Simulation summary

Formula & Space group & Functional & VB1–VB2 splitting in the spin channel of the VBM [eV] \\
\hline
ZnMnGa4Se8 & C2 & r²SCAN+rVV10 & 0.01 \\
Cu2Sr3O4F2 & I4/mmm & r2SCAN & 0.00 \\
ReFr2I6 & Fm-3m & r²SCAN+rVV10 & 0.00 \\
BiFeO4 & I41md & r²SCAN+U & 0.03 \\
V2TaBaO8 & P1 & r²SCAN+U & 2.50 \\
PdCu2F8 & C2/m & r²SCAN+rVV10 & 0.00 \\
CuGdBaTe3 & Cmcm & r²SCAN+rVV10 & 0.02 \\
Cs2NaUCl6 & Fm-3m & r²SCAN+U & 0.00 \\